Simulation summary

## RhLa5Sb2 (Pnma)
r2SCAN+rVV10 results
energy above hull: 0.0 meV/atom
cohesive energy: 5.11 eV/atom
states at Fermi level: 0.79 per eV per atom
unenhanced Sommerfeld coefficient: 14.96 mJ/(mol K²)
density: 7.00 g/cm³
formation energy with spin-orbit coupling: -1.040 eV/atom